Computed values

AgGeTm in P6̄2m | LDA | unit cell volume: 172.7 Å³ | number of atoms in the cell: 9 | volume per atom: 19.19 Å³
Ca₃Ni₁₃Sr in R3m | r2SCAN | unit cell volume (hexagonal axes): 785.4 Å³ | number of atoms in the cell: 51
PdPtW₆ in P4/mmm | EAM (force field) | unit cell volume (8 atoms): 139.0 Å³ | volume per atom: 17.37 Å³
BaMgPdZn in Cm | BEEF-vdW | unit cell volume: 218.4 Å³ | number of formula units Z: 2